First-principles data

Ag6MoBr12 (space group R-3) by r²SCAN+rVV10 → d_NN(Mo–Br) 2.50 Å, d_NN(Ag–Br) 2.66 Å
PdCu4Zn (space group C2/m) by DFT-r2SCAN → NN Cu–Cu separation 2.54 Å, d_NN(Cu–Zn) 2.55 Å, d_NN(Pd–Zn) 2.58 Å
mullite-type Bi2Fe4O9 by r²SCAN+U → d_NN(Fe–O) 1.82 Å, d_NN(Bi–O) 2.13 Å
LuZn12 (space group I4/mmm) by DFT-r2SCAN → NN Zn–Zn separation 2.54 Å, d_NN(Lu–Zn) 3.07 Å
Sc4Zr2Ge3C3 (space group C2/c) by DFT-r2SCAN → d_NN(Zr–C) 2.24 Å, d_NN(Sc–C) 2.29 Å, NN Ge–Ge separation 2.80 Å
Sc2Ag3Zn4 (space group P-3m1) by DFT-r2SCAN → NN Zn–Zn separation 2.52 Å, d_NN(Ag–Zn) 2.69 Å, d_NN(Sc–Zn) 2.75 Å
SrIn4 (space group I4/mmm) by DFT-r2SCAN → NN In–In separation 2.78 Å, d_NN(Sr–In) 3.74 Å
V2RhIr (space group P4/mmm) by DFT-r2SCAN → d_NN(V–Ir) 2.65 Å, d_NN(V–Rh) 2.65 Å
NiCu3 (space group I4/mmm) by DFT-r2SCAN → NN Cu–Cu separation 2.49 Å, d_NN(Ni–Cu) 2.49 Å
SrAl2Ge2 (space group P-3m1) by DFT-r2SCAN → d_NN(Al–Ge) 2.56 Å, d_NN(Sr–Ge) 3.18 Å
spinel CuV2S4 by DFT-r2SCAN → d_NN(Cu–S) 2.23 Å, d_NN(V–S) 2.41 Å
C18H20CuN6O8 (space group P-1) by r²SCAN+rVV10 → d_NN(O–H) 0.98 Å, d_NN(C–H) 1.08 Å, d_NN(C–O) 1.26 Å, d_NN(C–N) 1.32 Å, NN C–C separation 1.38 Å, d_NN(Cu–N) 1.97 Å
TlV2S4 (space group Imm2) by DFT-r2SCAN → d_NN(V–S) 2.36 Å, d_NN(Tl–S) 3.14 Å
Ag5Fe2F12 (space group C2/m) by r²SCAN+U → d_NN(Fe–F) 1.88 Å, d_NN(Ag–F) 2.14 Å
BaPt2Ge2 (space group C2/m) by DFT-r2SCAN → d_NN(Pt–Ge) 2.49 Å, d_NN(Ba–Ge) 3.34 Å
Zr2CuZn2 (space group C2/m) by DFT-r2SCAN → d_NN(Cu–Zn) 2.42 Å, d_NN(Zr–Zn) 2.75 Å
YScCuGa (space group F-43m) by DFT-r2SCAN → d_NN(Sc–Cu) 2.96 Å, d_NN(Y–Cu) 2.96 Å, d_NN(Y–Ga) 2.96 Å
Cr4MnRh15 (space group P4/mmm) by DFT-r2SCAN → d_NN(Cr–Rh) 2.66 Å, d_NN(Mn–Rh) 2.68 Å
K4Pa3PuTe8 (space group R-3m) by r²SCAN+rVV10 → d_NN(Pa–Te) 3.14 Å, d_NN(Pu–Te) 3.17 Å, d_NN(K–Te) 3.45 Å
La3In3AlGe2 (space group P-62m) by DFT-r2SCAN → d_NN(In–Al) 2.93 Å, d_NN(In–Ge) 2.96 Å, d_NN(La–Al) 3.10 Å
YMg14Ga (space group P-6m2) by DFT-r2SCAN → d_NN(Mg–Ga) 3.06 Å, NN Mg–Mg separation 3.08 Å, d_NN(Y–Mg) 3.21 Å
Mg10TiSnO8(BO3)4 (space group C2/m) by DFT-r2SCAN → d_NN(B–O) 1.37 Å, d_NN(Ti–O) 1.89 Å, d_NN(Mg–O) 1.96 Å, d_NN(Sn–O) 2.00 Å
LiTlCo2F8 (space group Cmmm) by r²SCAN+U → d_NN(Co–F) 2.01 Å, d_NN(Li–F) 2.06 Å, d_NN(Tl–F) 2.16 Å
Fe2CoP (space group I-4) by DFT-r2SCAN → d_NN(Co–P) 2.21 Å, d_NN(Fe–P) 2.29 Å
Lu2HfIr3 (space group P4/mmm) by DFT-r2SCAN → d_NN(Hf–Ir) 2.78 Å, d_NN(Lu–Ir) 2.88 Å
Ag6Zn3F14 (space group P3) by DFT-r2SCAN → d_NN(Zn–F) 1.87 Å, d_NN(Ag–F) 2.30 Å
YBiO2F2 (space group P-4m2) by DFT-r2SCAN → d_NN(Y–F) 2.28 Å, d_NN(Bi–O) 2.37 Å
MgZn6Ga (space group Pmm2) by DFT-r2SCAN → NN Zn–Zn separation 2.53 Å, d_NN(Zn–Ga) 2.78 Å, d_NN(Mg–Zn) 2.80 Å
C12H18CuN4O4 (space group P21) by r²SCAN+rVV10 → d_NN(H–O) 0.97 Å, d_NN(N–H) 1.02 Å, d_NN(H–C) 1.08 Å, d_NN(C–O) 1.26 Å, d_NN(N–C) 1.32 Å, NN C–C separation 1.39 Å
MgRhAg (space group P3m1) by DFT-r2SCAN → d_NN(Mg–Rh) 2.67 Å, d_NN(Mg–Ag) 2.73 Å, d_NN(Rh–Ag) 2.73 Å
CaAgAu2 (space group P4/mmm) by DFT-r2SCAN → NN Au–Au separation 2.86 Å, d_NN(Ag–Au) 2.91 Å, d_NN(Ca–Au) 3.07 Å
Ba3Fe2NpO9 (space group P-3m1) by r²SCAN+U → d_NN(Fe–O) 1.97 Å, d_NN(Np–O) 2.07 Å, d_NN(Ba–O) 2.83 Å